Compound & Space group & Functional & Molar heat capacity C_p at 300 K using the PBEsol functional [J/(mol K)] \\
\hline
MgBe₂N₂ & #164 & PBEsol, quasi-harmonic to first order, at constant pressure & 74.5 \\
AgCd & Pnma & PBEsol, quasi-harmonic to first order, at constant pressure & 51.8 \\